CaY2O [R-3m] | r2SCAN | unit cell volume (hexagonal axes, Z = 3) 296.9 Å³